Calculated properties

Rh2EuAs2 in I4/mmm
functional: r²SCAN
Bader volume averaged over Eu sites: 20.1 Å^3
Bader volume averaged over Rh sites: 17.6 Å^3
Bader volume averaged over As sites: 20.2 Å^3

La2Fe3CoSi4 in P-4m2
functional: r²SCAN
Bader volume averaged over La sites: 20.4 Å^3
Bader volume averaged over Fe sites: 13.8 Å^3
Bader volume averaged over Co sites: 14.2 Å^3
Bader volume averaged over Si sites: 18.1 Å^3